According to MACE-MPA-0 (machine-learned potential), BeCdHgSe3 in Cm has a cell volume (12 atoms) of 303.4 Å³. According to DFT-LDA, CuGeBiTe in R3m has a volume of the unit cell (hexagonal axes, Z = 3) of 329.7 Å³. According to r²SCAN, RaBaNi2O6 in P-6m2 has a unit-cell volume (10 atoms) of 136.2 Å³. According to MACE-MPA-0 (machine-learned potential), Re4S4TeSe3 in R3m has a volume of the unit cell (hexagonal axes) of 719.5 Å³ and a number of atoms in the cell of 36. At the r²SCAN+rVV10 level, Ba6Sn2NF in Fm-3m shows a unit cell volume of 1327 Å³, a number of formula units Z of 4 and a volume per atom of 33.18 Å³. At the TM level, WAu5 in Cmmm shows a unit cell volume (Z = 2) of 202.5 Å³ and a volume per atom of 16.88 Å³. According to r²SCAN, BaPtZnIn in R3m has a unit cell volume (hexagonal axes) of 319.8 Å³, a number of formula units Z of 3 and a volume per atom of 26.65 Å³. At the r²SCAN level, La2Al2Ge3 in C2/m shows a volume of the unit cell (Z = 4) of 668.6 Å³. At the rVV10 level, Zr2Sn2PtS10 in P-3m1 shows a unit cell volume (Z = 1) of 337.2 Å³. According to r²SCAN, B2 TiOs in Pm-3m has a cell volume (2 atoms) of 29.24 Å³ and a volume per atom of 14.62 Å³. At the DFT-LDA level, In2SiS in I-42d shows a unit cell volume of 417.7 Å³, a number of atoms in the cell of 16 and a volume per atom of 26.10 Å³. At the r²SCAN level, EuThN2 in R-3m shows a cell volume V (hexagonal axes) of 209.3 Å³ and a number of formula units Z of 3. According to r²SCAN, VCrB4 in I-4m2 has a volume of the conventional unit cell of 93.24 Å³ and a number of formula units Z of 2. At the B3LYP level, AgCd2AlO4 in I-42m shows a cell volume (16 atoms) of 237.6 Å³. At the SCAN+rVV10 level, BaSrPt2Ga2 in P-3m1 shows a unit cell volume (6 atoms) of 147.8 Å³. According to PET-OMat-S (machine-learned potential), β-MnB has a unit cell volume of 67.04 Å³, a number of formula units Z of 4 and a volume per atom of 8.380 Å³. At the MACE-MPA-0 (machine-learned potential) level, MnCo3PtNi3 in P-4m2 shows a unit cell volume (Z = 1) of 94.42 Å³. At the DFT-LDA level, WRu4 in I4/m shows a volume of the conventional unit cell (10 atoms) of 135.9 Å³. According to HSE, Cd2HgIn3Sb3S3 in Cm has a cell volume V of 735.6 Å³ and a number of formula units Z of 2. According to GGA-PBEsol, Fe2InO4 in R-3m has a volume of the conventional unit cell (hexagonal axes) of 248.4 Å³ and a number of atoms in the cell of 21. According to MACE-MPA-0 (machine-learned potential), Hf3SiO8 in Pmm2 has a unit cell volume (Z = 1) of 131.2 Å³ and a volume per atom of 10.93 Å³. At the SevenNet-0 (machine-learned potential) level, Pb6OS5 in C2/m shows a volume of the unit cell of 627.4 Å³ and a number of formula units Z of 2. At the r²SCAN level, La7Rh5 in Cm shows a cell volume V of 659.5 Å³ and a number of formula units Z of 2. According to r²SCAN+rVV10, Rb4H3Cl in Cmmm has a unit cell volume of 465.3 Å³ and a number of formula units Z of 2. At the MACE-MPA-0 (machine-learned potential) level, Ag2Zn2InGa in Pm (remark: doubtful: it relaxed to a cell whose proportions differ from the given one's by over 8%) shows a unit cell volume of 110.6 Å³ and a number of formula units Z of 1. At the GGA-PBEsol level, SnZr2O6 in C2 shows a volume of the conventional unit cell (18 atoms) of 426.2 Å³. According to r²SCAN+D3(BJ)-ATM, CuAgGe2N2O2 in Pm has a unit cell volume of 110.1 Å³ and a number of atoms in the cell of 8. At the r²SCAN level, LiNbIrAl in P-42m shows a unit-cell volume (16 atoms) of 236.2 Å³ and a volume per atom of 14.76 Å³. According to DFT-LDA, Pd17Se15 in Pm-3m has a unit cell volume of 1155 Å³ and a number of atoms in the cell of 64. According to DFT-LDA, In2Al3AsBi4 in R3m has a unit-cell volume (hexagonal axes) of 937.0 Å³ and a number of atoms in the cell of 30. At the GGA-PBEsol level, ZnGeN2 in R3m shows a cell volume (hexagonal axes, Z = 3) of 138.6 Å³ and a volume per atom of 11.55 Å³. At the r²SCAN+U level, TlNiInI6 in P-1 shows a cell volume V (Z = 6) of 2429 Å³.